Simulation summary

- Pd$_{2}$CoAgAs$_{2}$ in P$\bar{4}$m2: AM05 (remark: another spin order may be lower) total magnetic moment per formula unit 1.19 μB
- Sb$_{2}$RuCoO$_{6}$ in P4mm: LDA+U (remark: another spin order may be lower) total spin moment per formula unit 3.38 μB
- RuPdGa2 in Pmma: r2SCAN total spin moment 0.00 μB/formula unit
- PdNa$_{6}$I$_{6}$Br$_{2}$ in Fm$\bar{3}$m: r2SCAN+rVV10 magnetic moment 0.00 μB per formula unit